Crystal  Symmetry  Method  Result
Ti2CdC  P63/mmc  GGA-PBEsol  conventional cell volume (8 atoms) 116.3 Å³
In₂TeS  Ima2, No. 46  GGA-PBEsol  volume of the conventional unit cell 443.8 Å³; number of formula units Z 4; volume per atom 27.74 Å³
cubic perovskite calcium tin oxide  Pm-3m, No. 221  GGA-PBE  unit cell volume 67.24 Å³; number of formula units Z 1
Th₃La₂N₄  R-3m, No. 166  r²SCAN  cell volume (hexagonal axes, Z = 3) 548.6 Å³; volume per atom 20.32 Å³
HgZn₂SnS₄  P-42m, No. 111  rev-vdW-DF2  conventional cell volume (Z = 1) 195.2 Å³; volume per atom 24.40 Å³
WO3  Pbcn  r²SCAN  unit cell volume 431.0 Å³; number of atoms in the cell 32
strontium bromide (SrBr₂)  Pbca, No. 61  r2SCAN+rVV10  unit cell volume 791.0 Å³; number of formula units Z 8
AgSrBaSb  F-43m, No. 216  vdW-DF2  unit cell volume (Z = 4) 588.0 Å³; volume per atom 36.75 Å³
Ni₅Pt  Pmmm, No. 47  EAM (force field)  cell volume 67.84 Å³; number of atoms in the cell 6
MgCd₃Se₄  R3m, No. 160  GGA-PBEsol  conventional cell volume (hexagonal axes) 663.0 Å³; number of formula units Z 3
BiGaTe3  C2/m  r²SCAN  volume of the conventional unit cell (20 atoms) 622.0 Å³; volume per atom 31.10 Å³
PbSn₃O₄  I4mm, No. 107  PBE+D3(BJ)  cell volume 290.7 Å³; number of formula units Z 2